According to r²SCAN, orthorhombic LiLu2Se3 [No. 71] has an energy above the convex hull of 8 meV atom⁻¹, a cohesion energy of 4.84 eV/atom, a density of states at the Fermi level of 0.26 per eV per atom, a band value of the electronic specific heat coefficient of 3.72 mJ/(mol K²) and a crystallographic density Dx of 7.53 g/cc. According to r²SCAN, tetragonal Mg2HfPt9 [No. 123] has an energy above the convex hull of 6 meV atom⁻¹, a cohesion energy of 5.89 eV/atom, a density of states at the Fermi level of 0.73 per eV per atom, a band value of the electronic specific heat coefficient of 20.6 mJ/(mol K²), a crystallographic density Dx of 17.76 g/cc and a ΔHf (incl. SOC) of -0.788 eV/atom.